First-principles data

C2H6OSe (P-1) by r2SCAN+D4 -> cell volume V 192.8 Å³, number of formula units Z 2
KFeP2O7 (P21/c) by r2SCAN+U -> cell volume V (44 atoms) 584.8 Å³
fairfieldite (Ca2Mn(PO4)2·2H2O) by r2SCAN+U+rVV10 -> cell volume V 190.0 Å³, number of atoms in the cell 19
β-Sn (I41/amd) by DFT (r2SCAN) -> cell volume V (4 atoms) 110.3 Å³, volume per atom 27.56 Å³